Crystal  Symmetry  Case  Theory  Result
magnesium zinc tin antimonide MgZnSn2Sb4  P2221  (2+2) SL  HSE06  average distance d_avg from Mg to the 4 nearest atoms 2.794 Å
CdMgCa2Sr2As2Sb2  Cm  -  HSE06  average distance d_avg from Mg to the 4 nearest atoms 2.792 Å; average distance d_avg from Cd to the 4 nearest atoms 2.829 Å
ZnMgCa4P2As2  Cm  -  r²SCAN  average distance d_avg from Mg to the 4 nearest atoms 2.611 Å; average distance d_avg from Zn to the 4 nearest atoms 2.562 Å